DFT results

compound, space group, case, functional, Curie-Weiss temperature from HSE06 energy mapping [K]
Ca2CrO4, Pna21, transition: Curie, HSE06 fit to orders, -7